Task: estimate the r²SCAN result for hexagonal C2Hf3Sb in P6_3/mmc.
Answer: calculated band gap with spin-orbit coupling 0.00 eV